HfTaMoC₃ (#63); r2SCAN meta-GGA; volume of the unit cell: 535.7 Å³; number of atoms in the cell: 48
Y₃AsO₆ (#148); vdW-DF2; volume of the unit cell (hexagonal axes): 919.5 Å³; number of atoms in the cell: 60
NaSr₂CBr (#99); GGA-PBE; volume of the unit cell (Z = 1): 153.8 Å³
ordered GaAs₀.₇₅P₀.₂₅ (#215); PET-OMAD-S (machine-learned potential); volume of the unit cell (8 atoms): 176.2 Å³
MgHfF₆ (#148); r2SCAN meta-GGA; volume of the unit cell (hexagonal axes, Z = 3): 360.7 Å³
AcNi₂Ge₂ (#15); r2SCAN meta-GGA; volume of the unit cell: 373.6 Å³; number of atoms in the cell: 20
δ-TiN; LAK; volume of the unit cell: 78.26 Å³; number of formula units Z: 4
SrPdCd₄ (#187); GGA-PBEsol; volume of the unit cell (6 atoms): 136.1 Å³
Ga₂AlSb₃ (#44); PET-OMat-S (machine-learned potential); volume of the unit cell (12 atoms): 361.0 Å³; volume per atom: 30.09 Å³
MoP (#187); GGA-PBE; volume of the unit cell: 29.09 Å³; number of atoms in the cell: 2
InBr3 (C2/m); PBE+D3(BJ); volume of the unit cell (16 atoms): 503.7 Å³; volume per atom: 31.48 Å³
TcOCl4 (P21/c); r²SCAN+rVV10; volume of the unit cell (Z = 4): 560.4 Å³; volume per atom: 23.35 Å³
NaCuCdS2 (P3m1); GGA-PBEsol; volume of the unit cell (5 atoms): 98.37 Å³; volume per atom: 19.67 Å³
Bi₂AuCuS₄ (#6); MACE-MPA-0 (machine-learned potential); volume of the unit cell (Z = 1): 187.6 Å³; volume per atom: 23.45 Å³
Co (#227); GGA-PBE; volume of the unit cell: 274.9 Å³; number of atoms in the cell: 24; volume per atom: 11.46 Å³
MgZn₄SnO₆ (#156); GGA-PBE; volume of the unit cell (Z = 1): 159.3 Å³